Simulation summary

According to r²SCAN, for the best-conducting or the mean polarisation, CsAu2Sn2 in C2/m (remark: above a zero of ε1 at 1.63 eV that is too damped to count) has a lowest plasmon energy for the electric field along the most conductive direction or averaged over directions of 8.82 eV.
At the r²SCAN, for the best-conducting or the mean polarisation level, Mn2CoGa in Imm2 (remark: above a zero of ε1 at 0.97 eV that is too damped to count) shows a lowest plasmon energy for the electric field along the most conductive direction or averaged over directions of 15.28 eV.
At the r²SCAN, for the best-conducting or the mean polarisation level, MnAl12 in Im-3 (remark: above a zero of ε1 at 0.55 eV that is too damped to count) shows a lowest plasmon energy for the electric field along the most conductive direction or averaged over directions of 16.60 eV.
According to r²SCAN+rVV10, for the best-conducting or the mean polarisation, NiCu6Zn12 in R-3 has a lowest plasmon energy for the electric field along the most conductive direction or averaged over directions of 12.82 eV.
According to r²SCAN, for the best-conducting or the mean polarisation, In5Pb2Te2 in P4/nmm (remark: above a zero of ε1 at 1.62 eV that is too damped to count) has a lowest plasmon energy for the electric field along the most conductive direction or averaged over directions of 12.82 eV.
At the r²SCAN, for the best-conducting or the mean polarisation level, Nb3MoSe2S6 in Imm2 (remark: above a zero of ε1 at 0.93 eV that is too damped to count) shows a lowest plasmon energy for the electric field along the most conductive direction or averaged over directions of 21.61 eV.
At the r²SCAN, for the best-conducting or the mean polarisation level, gamma-molybdenum monocarbide in P-6m2 (remark: above a zero of ε1 at 0.84 eV that is too damped to count) shows a lowest plasmon energy for the electric field along the most conductive direction or averaged over directions of 14.92 eV.